Computed values

formula, space group, case, theory, remark, result, measured
(0001)-oriented YB surface, No. 166, -, r2SCAN+rVV10, -, surface formation energy 1.05 J/m^2, -
Ca2SrSbN, No. 123, -, HSE06 with spin–orbit coupling, -, intrinsic S at 900 K -57 uV/K, -
V2O4.625Te0.375, Pmmn, random alloy, r2SCAN+rVV10, "The cell didn't keep the structure that is given, since its atoms moved up to 1.3 Å from their sites, so its values are those of a distorted form", atomic volume 13.8 Å³/atom, -
Zn3GeF8, No. 8, n-type conduction, r2SCAN with spin–orbit coupling, -, thermoelectric power at 900 K and a carrier density of 1e+18 cm⁻³ -720 uV/K; thermoelectric power at 900 K and a carrier density of 1e+19 cm⁻³ -522 uV/K; thermoelectric power at 900 K and a carrier density of 1e+20 cm⁻³ -324 uV/K; thermoelectric power at 900 K and a carrier density of 1e+21 cm⁻³ -129 uV/K, -
GaInTl2Se4, No. 82, -, r2SCAN+rVV10 shifted to the HSE06 gap, -, calculated absorption threshold measured from the band-gap energy 0.29 eV; direct absorption edge (α = 10 μm⁻¹) 2.78 eV; α at 589 nm (direct transitions only) 0.00 per μm; ideal solar cell efficiency for a 0.5 μm thick absorber with direct absorption only 9.2 %, -
NaKCsH3, No. 11, -, DFT-r2SCAN, -, electron occupation of the 5p subshell per cesium atom 6.0; occupied Cs 5p band center relative to the valence band maximum -8.35 eV; electron occupation of the 3p subshell per potassium atom 6.0; occupied K 3p band center relative to the valence band maximum -13.25 eV; electron occupation of the 1s subshell per hydrogen atom 1.6; occupied H 1s band center relative to the valence band maximum -0.76 eV, -
MgBaB2O5, No. 14, calculated at 300 K, DFT-r2SCAN, -, lattice thermal conductivity κ_L 1.8 W/(m K); lattice contribution to thermal conductivity in the isotopically pure limit 1.9 W/(m K); lattice thermal conductivity at a crystallite size of 100 nm 1.5 W/(m K); lattice component of thermal diffusivity 0.86 mm²/s; isochoric heat capacity per unit volume 2.14 MJ/(m³ K); C_v-weighted anharmonic phonon linewidth as % of frequency 2.8, -
Lu3Ru, Pnma, 99Ru Mössbauer spectrum, DFT-r2SCAN, -, Ru isomer shift δ (vs. Ru metal) 0.29 mm/s; Ru quadrupole coupling constant 0.39 mm/s; EFG V_zz (Ru) 5.00 ×10²¹ V/m²; asymmetry parameter η of the Ru EFG tensor 0.00, -
Be2KPH2, No. 63, -, DFT-HSE06, -, calculated electronic band gap 3.34 eV, -
HfGe2, Cmcm, "+2% uniaxial strain along [001], other dimensions held", DFT-HSE06, -, calculated electronic band gap 0.00 eV, "unstrained HfGe2 (Cmcm): band gap 0 eV (a metal, no gap)"
Hg2Ca2SiGe, No. 187, -, HSE12+SOC, -, electronic DOS in a window of about ±0.2 eV centered on the Fermi energy 0.141 states/eV per atom, -
Mg3Co3(AsO4)4, P21/c, -, r2SCAN+U, -, electron occupation of the 3d subshell per cobalt atom 7.2; occupied Co 3d band center relative to the valence band maximum -2.59 eV; electron occupation of the 4s subshell per arsenic atom 0.5; occupied As 4s band center relative to the valence band maximum -9.03 eV; electron occupation of the 4p subshell per arsenic atom 1.2; occupied As 4p band center relative to the valence band maximum -5.25 eV, -
SnBeCu2Te4, No. 82, -, r2SCAN+rVV10, -, mean force-constant self-term for Cu 70 N/m; mean force-constant self-term for Be 93 N/m; mean force-constant self-term for Sn 150 N/m; mean force-constant self-term for Te 128 N/m, -
Cd2CaCs2S4, No. 12, -, DFT-PBEsol, -, atomic volume 28.0 Å³/atom, -
"glassy SiO2–GeO2–P2O5 (83.3 mol% SiO2, 12.5 mol% GeO2, 4.2 mol% P2O5)", -, -, r2SCAN+rVV10, a learned potential made the glass; the cells have voids, "Cahill minimum lattice thermal conductivity at 300 K 0.96 W/(m K); κ_min (Cahill-Pohl, high-T limit) 1.1 W/(m K); longitudinal speed of sound 5.38 km/s; transverse sound speed c_T 3.28 km/s", -
AgInS2, P3m1, -, DFT-r2SCAN, -, ρ_calc 4.787 g cm⁻³; average nearest-neighbor distance 2.461 Å; unit-cell parameter a 4.112 Å; unit-cell edge length c 6.793 Å; mean distance d_avg of the 4 nearest atoms from the S site 2.531 Å, "AgInS2 (chalcopyrite, I-42d): density 5 g/cm³ (low-temperature form)"
Bi2AuK4Cs, No. 194, -, r2SCAN+rVV10, -, E_above_hull 23 meV/atom; cohesive energy E_c 2.19 eV atom⁻¹; ρ_calc 4.48 g cm⁻³; formation energy with SOC -0.502 eV atom⁻¹, -
PdPtZrY, No. 216, -, optB86b-vdW, -, calculated electronic band gap 0.00 eV, -
Pt6VTa, No. 25, -, DFT-r2SCAN, -, atomic volume 15.2 Å³/atom, -
KAlH2, Cmcm, -, r2SCAN with spin–orbit coupling, -, magnitude of the valence-band spin splitting 0.00 meV; α (VB spin splitting) 0.00 eV Å; spin splitting Δ_CB 0.00 meV; conduction-band spin-splitting constant α 0.00 eV Å, -
NbCoIrZn, F-43m, -, DFT-r2SCAN, -, plasma energy 2.69 eV; Fermi-surface rms average of v_F 3.50 ×10⁵ m/s; ρλ 25.0 ×10⁻¹⁶ Ω m², -
TaC(100)/1L ZrS2 contact, -, -, r2SCAN+rVV10, -, unrelaxed work of separation W_sep 1.258 J/m^2; height of the monolayer above the substrate surface 2.672 Å; WF of the contact 3.644 eV; ΔE_vac on adding the sheet 1.557 eV, -
VPaI6, No. 162, -, r2SCAN+U+rVV10, -, Pa-projected spin moment magnitude from a calculation with spin-orbit coupling 0.99 μ_B; V-projected spin moment magnitude from a calculation with spin-orbit coupling 2.65 μ_B; total spin moment (SOC included) 3.94 μB per formula unit, -
PdY2Te, No. 63, -, r2SCAN+rVV10, -, electron occupation of the 5p subshell per tellurium atom 4.5; centroid of the occupied Te 5p PDOS (E_F = 0) -4.00 eV, -